Computed values

At the r²SCAN with HSE06 band edges level, an antimony self-interstitial in orthorhombic Ca₂Sb₂O₇ (#74) (remark: further charges may be stable) shows a ZPL of the conduction-band-to-defect transition (initial charge state +5) of 2.42 eV, a reorganization energy for electron capture by the q = +5 defect of 1.22 eV, a ⟨ħω⟩ (e⁻ capture, initial q = +5) of 44 meV, a HR factor S, lower limit (e⁻ capture, charge state +5) of 28.0, a configuration-coordinate crossing-point barrier for electron capture by the +5 charge state of 0.30 eV and a vertical emission energy for radiative electron capture by the +5 state of 1.20 eV.
At the DFT (r2SCAN) level, tetragonal Al₂AsP (#115) (remark: signs depend on the cell's orientation) shows a second-order nonlinear coefficient d31 of 20.5 pm/V.
At the rev-vdW-DF2 level, triclinic SeS (#1) (+2% (001) biaxial strain) (remark: doubtful: it relaxed to a cell whose proportions differ from the given one's by over 8%) shows a calculated E_g^dir of 1.406 eV.
According to DFT (r2SCAN), hexagonal Zr₂CrB₆ (#191) has a real relative permittivity (n² − k²) at 633 nm of 5.8 and an imaginary permittivity ε″ at 633 nm of 16.